According to r²SCAN+U with the gap of HSE06, with independent particles, tetragonal copper chromite in I41/amd (gap: HSE06, wavelength: 233, period: 94, width: 28, height: 141) has a film n at 233 nm of 2.45 and a 233 nm k value of the film of 0.40.